Simulation summary

## zinc gallate spinel
GGA-PBE results
unit-cell volume (56 atoms): 603.0 Å³